MgZrPt4Zn2 (space group P4/mmm); DFT-r2SCAN; n(Zr 4d) per atom summed over filled states: 3.1; band center ε_4d − E_F of occupied Zr states: -3.55 eV; n(Pt 5d) per atom summed over filled states: 9.2; band center ε_5d − E_F of occupied Pt states: -3.58 eV; n(Zn 3d) per atom summed over filled states: 10; band center ε_3d − E_F of occupied Zn states: -7.48 eV
Hf9W4Se (space group P63/mmc); DFT-r2SCAN; n(Hf 5d) per atom summed over filled states: 3.0; band center ε_5d − E_F of occupied Hf states: -1.90 eV; n(W 5d) per atom summed over filled states: 5.0; band center ε_5d − E_F of occupied W states: -2.33 eV; n(Se 4p) per atom summed over filled states: 4.4; band center ε_4p − E_F of occupied Se states: -5.99 eV
Ba2MgZnBi4 (space group I-4m2); r²SCAN+rVV10; n(Bi 6p) per atom summed over filled states: 4.2; band center ε_6p − E_F of occupied Bi states: -2.06 eV
CsNH2 (space group P1); DFT-r2SCAN; n(Cs 5p) per atom summed over filled states: 5.9; mean energy of the filled cesium 5p states measured from the valence band edge: -8.23 eV; n(N 2p) per atom summed over filled states: 4.5; mean energy of the filled nitrogen 2p states measured from the valence band edge: -2.36 eV; n(H 1s) per atom summed over filled states: 0.5; mean energy of the filled hydrogen 1s states measured from the valence band edge: -5.60 eV
BaSnOS (space group Pbcm); r²SCAN+rVV10; n(Ba 5p) per atom summed over filled states: 5.9; mean energy of the filled barium 5p states measured from the valence band edge: -11.69 eV; n(Sn 5s) per atom summed over filled states: 1.5; mean energy of the filled tin 5s states measured from the valence band edge: -4.56 eV; n(Sn 5p) per atom summed over filled states: 1.6; mean energy of the filled tin 5p states measured from the valence band edge: -2.29 eV
LaY2Fe (space group Pnma); DFT-r2SCAN; n(La 5d) per atom summed over filled states: 2.6; band center ε_5d − E_F of occupied La states: -1.43 eV; n(La 4f) per atom summed over filled states: 0.2; band center ε_4f − E_F of occupied La states: -1.16 eV; n(Y 4d) per atom summed over filled states: 2.0; band center ε_4d − E_F of occupied Y states: -1.15 eV
La5SiBi2 (space group Pnma); r²SCAN+rVV10; n(La 5d) per atom summed over filled states: 2.2; band center ε_5d − E_F of occupied La states: -1.70 eV; n(La 4f) per atom summed over filled states: 0.1; band center ε_4f − E_F of occupied La states: -1.43 eV; n(Si 3p) per atom summed over filled states: 2.9; band center ε_3p − E_F of occupied Si states: -1.77 eV
ScMnRhPd (space group F-43m); DFT-r2SCAN; n(Pd 4d) per atom summed over filled states: 9.3; band center ε_4d − E_F of occupied Pd states: -3.88 eV
potassium metaarsenate (space group P2_12_12_1); DFT-r2SCAN; n(O 2p) per atom summed over filled states: 5.0; mean energy of the filled oxygen 2p states measured from the valence band edge: -1.87 eV
double perovskite NaBa2OsO6; DFT-r2SCAN; n(Ba 5p) per atom summed over filled states: 5.9; band center ε_5p − E_F of occupied Ba states: -12.24 eV; n(Os 5d) per atom summed over filled states: 4.7; band center ε_5d − E_F of occupied Os states: -6.53 eV; n(O 2p) per atom summed over filled states: 5.0; band center ε_2p − E_F of occupied O states: -3.51 eV
Ni2AuIn (space group Fm-3m); DFT-r2SCAN; n(In 5p) per atom summed over filled states: 2.5; band center ε_5p − E_F of occupied In states: -3.95 eV
La2AgAl2 (space group C2/m); DFT-r2SCAN; n(La 5d) per atom summed over filled states: 2.3; band center ε_5d − E_F of occupied La states: -1.90 eV; n(La 4f) per atom summed over filled states: 0.1; band center ε_4f − E_F of occupied La states: -1.42 eV; n(Ag 4d) per atom summed over filled states: 9.7; band center ε_4d − E_F of occupied Ag states: -5.61 eV
Hf4AuC3 (space group P6_3/mmc); DFT-r2SCAN; n(Hf 5d) per atom summed over filled states: 2.8; n(Au 5d) per atom summed over filled states: 9.5; band center ε_5d − E_F of occupied Au states: -4.84 eV; n(C 2p) per atom summed over filled states: 3.4; band center ε_2p − E_F of occupied C states: -3.23 eV
KNa2O(OH) (space group I4mm); DFT-r2SCAN; n(K 3p) per atom summed over filled states: 6.0; mean energy of the filled potassium 3p states measured from the valence band edge: -13.52 eV; n(O 2p) per atom summed over filled states: 5.3; mean energy of the filled oxygen 2p states measured from the valence band edge: -1.37 eV; n(H 1s) per atom summed over filled states: 0.3; mean energy of the filled hydrogen 1s states measured from the valence band edge: -5.52 eV
Sc2Pd5Zn (space group Pbam); DFT-r2SCAN; n(Sc 3d) per atom summed over filled states: 1.8; band center ε_3d − E_F of occupied Sc states: -3.52 eV; n(Pd 4d) per atom summed over filled states: 9.3; band center ε_4d − E_F of occupied Pd states: -3.92 eV; n(Zn 3d) per atom summed over filled states: 10; band center ε_3d − E_F of occupied Zn states: -7.79 eV
Ta3VFe2 (space group P4/mmm); DFT-r2SCAN; n(Ta 5d) per atom summed over filled states: 4.1; band center ε_5d − E_F of occupied Ta states: -2.56 eV; n(V 3d) per atom summed over filled states: 3.9; band center ε_3d − E_F of occupied V states: -1.55 eV; n(Fe 3d) per atom summed over filled states: 6.9; band center ε_3d − E_F of occupied Fe states: -2.21 eV
Sc10Ga3Bi3 (space group P-62m); DFT-r2SCAN; n(Sc 3d) per atom summed over filled states: 1.8; band center ε_3d − E_F of occupied Sc states: -1.47 eV; n(Ga 4s) per atom summed over filled states: 1.3; band center ε_4s − E_F of occupied Ga states: -6.21 eV; n(Ga 4p) per atom summed over filled states: 2.9; band center ε_4p − E_F of occupied Ga states: -1.71 eV
CsSiH5 (space group Imma); DFT-r2SCAN; n(Cs 5p) per atom summed over filled states: 6.0; mean energy of the filled cesium 5p states measured from the valence band edge: -7.88 eV; n(Si 3p) per atom summed over filled states: 2.6; mean energy of the filled silicon 3p states measured from the valence band edge: -3.70 eV; n(H 1s) per atom summed over filled states: 1.2; mean energy of the filled hydrogen 1s states measured from the valence band edge: -3.12 eV
RbTlSnSe3 (space group C2/m); r²SCAN+rVV10; n(Rb 4p) per atom summed over filled states: 6.0; mean energy of the filled rubidium 4p states measured from the valence band edge: -10.46 eV; n(Tl 6s) per atom summed over filled states: 1.9; mean energy of the filled thallium 6s states measured from the valence band edge: -4.40 eV; n(Tl 6p) per atom summed over filled states: 0.9; n(Sn 5s) per atom summed over filled states: 1.2
Li2CaMnCl6 (space group R3); r²SCAN+U; n(Mn 3d) per atom summed over filled states: 5.2; mean energy of the filled manganese 3d states measured from the valence band edge: -2.51 eV; n(Cl 3p) per atom summed over filled states: 5.7; mean energy of the filled chlorine 3p states measured from the valence band edge: -1.90 eV
Sc2Mg2Cu2AgZn (space group P-4m2); DFT-r2SCAN; n(Zn 3d) per atom summed over filled states: 10; band center ε_3d − E_F of occupied Zn states: -7.40 eV
NiCo5Te12 (space group C2/m); r²SCAN+rVV10; n(Te 5p) per atom summed over filled states: 4.2; band center ε_5p − E_F of occupied Te states: -3.29 eV
La2CuZnSi2 (space group P-6m2); DFT-r2SCAN; n(Zn 3d) per atom summed over filled states: 9.9; band center ε_3d − E_F of occupied Zn states: -7.58 eV; n(Si 3p) per atom summed over filled states: 3.4; band center ε_3p − E_F of occupied Si states: -2.22 eV
Sr2Pt6SnSi (space group C2/m); DFT-r2SCAN; n(Si 3p) per atom summed over filled states: 2.9; band center ε_3p − E_F of occupied Si states: -4.32 eV
C4HN5 (space group P2_1/c); r²SCAN+rVV10; n(C 2p) per atom summed over filled states: 2.6; mean energy of the filled carbon 2p states measured from the valence band edge: -4.86 eV; n(H 1s) per atom summed over filled states: 0.5; mean energy of the filled hydrogen 1s states measured from the valence band edge: -8.07 eV; n(N 2p) per atom summed over filled states: 3.3; mean energy of the filled nitrogen 2p states measured from the valence band edge: -3.12 eV
Mg2NCl (space group R-3m); DFT-r2SCAN; n(N 2p) per atom summed over filled states: 5.1; mean energy of the filled nitrogen 2p states measured from the valence band edge: -1.53 eV; n(Cl 3p) per atom summed over filled states: 5.7; mean energy of the filled chlorine 3p states measured from the valence band edge: -4.66 eV
ScCu4Si2 (space group P4_2/mnm); DFT-r2SCAN; n(Sc 3d) per atom summed over filled states: 2.0; band center ε_3d − E_F of occupied Sc states: -2.08 eV; n(Cu 3d) per atom summed over filled states: 9.7; band center ε_3d − E_F of occupied Cu states: -3.63 eV; n(Si 3p) per atom summed over filled states: 3.5; band center ε_3p − E_F of occupied Si states: -3.56 eV
Ca4PI5 (space group C2/m); r²SCAN+rVV10; n(P 3p) per atom summed over filled states: 5.0; mean energy of the filled phosphorus 3p states measured from the valence band edge: -0.56 eV; n(I 5p) per atom summed over filled states: 5.7; mean energy of the filled iodine 5p states measured from the valence band edge: -2.46 eV
LaIrPdSb2 (space group P4/nmm); DFT-r2SCAN; n(La 5d) per atom summed over filled states: 2.1; band center ε_5d − E_F of occupied La states: -2.49 eV; n(La 4f) per atom summed over filled states: 0.2; band center ε_4f − E_F of occupied La states: -1.68 eV; n(Ir 5d) per atom summed over filled states: 8.2; band center ε_5d − E_F of occupied Ir states: -3.12 eV
Eu(SCN)2 (space group C2/c); DFT-r2SCAN; n(Eu 5d) per atom summed over filled states: 0.9; mean energy of the filled europium 5d states measured from the valence band edge: -6.19 eV; n(Eu 4f) per atom summed over filled states: 6.9; mean energy of the filled europium 4f states measured from the valence band edge: -0.13 eV; n(C 2p) per atom summed over filled states: 2.1; mean energy of the filled carbon 2p states measured from the valence band edge: -7.01 eV
Ca4LaPd5 (space group P4/mmm); DFT-r2SCAN; n(La 5d) per atom summed over filled states: 2.2; band center ε_5d − E_F of occupied La states: -2.47 eV; n(La 4f) per atom summed over filled states: 0.2; band center ε_4f − E_F of occupied La states: -2.38 eV; n(Pd 4d) per atom summed over filled states: 9.6; band center ε_4d − E_F of occupied Pd states: -2.83 eV
LaPtO3 (space group Pbcm); DFT-r2SCAN; n(La 5d) per atom summed over filled states: 1.1; mean energy of the filled lanthanum 5d states measured from the valence band edge: -3.37 eV; n(La 4f) per atom summed over filled states: 0.2; mean energy of the filled lanthanum 4f states measured from the valence band edge: -2.13 eV; n(Pt 5d) per atom summed over filled states: 7.9; mean energy of the filled platinum 5d states measured from the valence band edge: -2.87 eV